DFT results

S16 Sn1 Te7 (R-3m, rhombohedral) by HSE06+D3 -> volume of the conventional unit cell (hexagonal axes, Z = 3) 1675 Å³, volume per atom 23.27 Å³
Zr6Au2O (P21/c) by DFT (r2SCAN) -> volume of the conventional unit cell (Z = 2) 351.4 Å³
BeSnPSb (Cc) by DFT-PBEsol -> volume of the conventional unit cell 370.6 Å³, number of atoms in the cell 16
Ge4 La5 (C2/m, monoclinic) by DFT-PBEsol -> volume of the conventional unit cell (Z = 2) 483.6 Å³
CeY2In3 (P4/mmm) by PET-OMat-S (machine-learned potential) -> volume of the conventional unit cell 161.2 Å³, number of formula units Z 1
Rh5 Sc2 Si2 Zn1 (P4/mbm, tetragonal) by DFT (r2SCAN) -> volume of the conventional unit cell 297.4 Å³, number of formula units Z 2, volume per atom 14.87 Å³
La2 Li1 O6 V1 (P2₁/c, monoclinic) by DFT (r2SCAN) -> volume of the conventional unit cell (20 atoms) 233.8 Å³
C1 La5 S4 (I4/m, tetragonal) by r²SCAN+rVV10 -> volume of the conventional unit cell 491.4 Å³, number of formula units Z 2, volume per atom 24.57 Å³
Al1 Au2 (P-62m, hexagonal) by r²SCAN-L -> volume of the conventional unit cell 152.5 Å³, number of formula units Z 3, volume per atom 16.95 Å³
Hf2 N5 Th1 Y1 (Cm, monoclinic) by DFT-PBEsol -> volume of the conventional unit cell (18 atoms) 264.6 Å³
O4 Si1 Zr1 (C2, monoclinic) by rigid-ion Morse (force field) -> volume of the conventional unit cell 584.6 Å³, number of formula units Z 4
Cd1 Ga4 Mg1 O8 (F-43m, cubic) by DFT-PBEsol -> volume of the conventional unit cell 616.6 Å³, number of formula units Z 4, volume per atom 11.01 Å³
Ca1 Cl2 Fr2 I2 (I4/mmm, tetragonal) by r²SCAN+rVV10 -> volume of the conventional unit cell (Z = 2) 574.1 Å³, volume per atom 41.01 Å³
Ir1 Pt1 W2 (P4/mmm, tetragonal) by r²SCAN+rVV10+SOC -> volume of the conventional unit cell (4 atoms) 59.76 Å³
V2Si (I4/mcm) by r²SCAN+SOC -> volume of the conventional unit cell 157.2 Å³, number of atoms in the cell 12
Cl2 Cs1 Cu1 (I-4m2, tetragonal) by r²SCAN+rVV10 -> volume of the conventional unit cell 206.2 Å³, number of formula units Z 2
cubic La2O3 (Ia-3) by revTPSS -> volume of the conventional unit cell 1469 Å³, number of formula units Z 16
B3 Hf6 Te4 (R-3m, rhombohedral) by r²SCAN+rVV10 -> volume of the conventional unit cell (hexagonal axes, Z = 3) 779.6 Å³
Pb4Cd2Se4TeS (Amm2) by DFT-PBEsol -> volume of the conventional unit cell 650.6 Å³, number of atoms in the cell 24
NbP (P63/mmc) by PET-MAD-S 1.6 (machine-learned potential) (remark: doubtful: it relaxed to a cell whose proportions differ from the given one's by over 8%) -> volume of the conventional unit cell (Z = 2) 64.58 Å³, volume per atom 16.14 Å³
B2 IrAl by DFT (LDA) -> volume of the conventional unit cell 26.41 Å³, number of formula units Z 1
La3 N1 Si1 (Pnma, orthorhombic) by DFT (r2SCAN) -> volume of the conventional unit cell (20 atoms) 505.4 Å³, volume per atom 25.27 Å³
Mg1 Se2 Zn1 (P3m1, trigonal) by rSCAN -> volume of the conventional unit cell 195.4 Å³, number of atoms in the cell 8
Pb2SeS (P4/mmm) by DFT (LDA) -> volume of the conventional unit cell (4 atoms) 103.3 Å³, volume per atom 25.82 Å³
Ga1 Gd3 O1 (Pm-3m, cubic) by PET-OMat-S (machine-learned potential) -> volume of the conventional unit cell 109.0 Å³, number of formula units Z 1
C2 Cs1 Ni1 Rb1 (P-6m2, hexagonal) by DFT-PBEsol -> volume of the conventional unit cell 123.2 Å³, number of atoms in the cell 5
Ca3 Ge1 S1 (Pnma, orthorhombic) by DFT (LDA) -> volume of the conventional unit cell 529.1 Å³, number of formula units Z 4, volume per atom 26.45 Å³
Ga1 In1 Sb2 (P3m1, trigonal) by RPBE+D3 -> volume of the conventional unit cell 130.4 Å³, number of formula units Z 1
Co2 Ir1 W1 (Cmcm, orthorhombic) by DFT (r2SCAN) -> volume of the conventional unit cell 201.9 Å³, number of atoms in the cell 16
Pt1 V1 (P4/mmm, tetragonal) by MACE-MPA-0 (machine-learned potential) -> volume of the conventional unit cell 28.50 Å³, number of formula units Z 1
Hf2 N1 Zn1 (P6₃/mmc, hexagonal) by rev-vdW-DF2 -> volume of the conventional unit cell (8 atoms) 124.0 Å³, volume per atom 15.51 Å³
Ni2Ir2S5 (I-4) by r²SCAN+rVV10 -> volume of the conventional unit cell (144 atoms) 2308 Å³, volume per atom 16.03 Å³